ErPtSi [No. 62] | r2SCAN | calculated density: 11.92 g cm⁻³ | ΔE vs. competing phases: 8 meV atom⁻¹ | DOS at EF: 0.39 per eV per atom
F6GdRb3 [No. 14] | r²SCAN+rVV10 | calculated density: 4.23 g cm⁻³ | crystal binding energy relative to isolated atoms: 4.75 eV atom⁻¹
Ra2BeF6 [P-3m1] | r2SCAN | calculated density: 7.48 g cm⁻³ | crystal binding energy relative to isolated atoms: 5.13 eV atom⁻¹
Al2NiS4 [No. 156] | r2SCAN | calculated density: 2.98 g cm⁻³ | crystal binding energy relative to isolated atoms: 4.39 eV atom⁻¹